Computed values

At the DFT (r2SCAN) level, YSc3Cu4 (P4/mmm) shows an unscreened free-carrier plasma energy ħω_p of 4.88 eV, a smallest eigenvalue of the unscreened plasma frequency tensor of 4.61 eV, a lowest plasmon energy of 12.72 eV, a localised surface plasmon Q factor (−ε1/ε2) for 633 nm light of 0.29, a solar absorptance αs (opaque) of 40 % and a visible light transmittance of a 10 nm film of 48 %.